First-principles data

hexagonal Mn$_{4}$SnSb$_{3}$ [P-6m2]; DFT (r2SCAN); sizes of spin moments (with spin-orbit coupling, Sn): 0.21 μB; sizes of spin moments (with spin-orbit coupling, Sb): 0.16 μB; net spin moment (with spin-orbit coupling): 14.63 μB per formula unit
tetragonal Hf$_{2}$Ga [I4/mcm]; DFT (r2SCAN); resistivity at 300 K: 37.0 μΩ cm